* NbN (Fm-3m): DFT (r2SCAN) average Bader charge of Nb 1.84 e, average Bader charge of N -1.84 e
* Sr₃Ni₄Ir₂As₆ (Immm, no. 71): DFT (r2SCAN) volume-normalised absorption cross-section of a small spherical particle in water over 400–700 nm 23 μm²/μm³, volume-normalised absorption cross-section of a small spherical particle in water over 700–1350 nm 8.5 μm²/μm³
* Sr₂(CN₂)F₂ (P-3m1, no. 164), electrons in the conduction band: r²SCAN + SOC peak τ-scaled power factor σS²/τ at 300 K 3.3 ×10¹⁰ W/(m K² s), peak τ-scaled power factor σS²/τ at 600 K 9.1 ×10¹⁰ W/(m K² s), peak τ-scaled power factor σS²/τ at 900 K 16 ×10¹⁰ W/(m K² s)
* C₁₂H₁₈NiO₄ (P-1, no. 2): r²SCAN+rVV10 ΔE(VB1–VB2) 0.27 eV
* TiPt₃ (Pmmn, no. 59): hybrid DFT (HSE06) (remark: doubtful: it includes the strain energy of another functional's geometry) heat of formation -0.96 eV per atom
* RuNiCu₂(11-20) surface (R3m, no. 160), 3.9 Å film: DFT (r2SCAN) spin polarization near EF -27.74 %, maximum local spin moment 1.513 μ_B
* Sc₃Ni₈Rh (R3m, no. 160): DFT (r2SCAN) logarithmic derivative of the magnetic moment with respect to volume 2.03, bulk modulus −V(∂P/∂V) 166 GPa
* ScPd2Al (P63/mmc): DFT (r2SCAN) average Bader volume per Sc atom 11.1 Å3, average Bader volume per Pd atom 23.9 Å3, average Bader volume per Al atom 9.0 Å3